compound  symmetry  theory  optical dielectric constant (real part, 633 nm)  ε_2 at 633 nm
Sc₂VGaN  P4/mmm  r2SCAN  14  23
SrLa3Pt8  R3m  r2SCAN  -5.0  22
Ir2PtZn4  Cmmm  r2SCAN  -3.1  14
Cu₆AuSi  P-6m2  r2SCAN  -16  14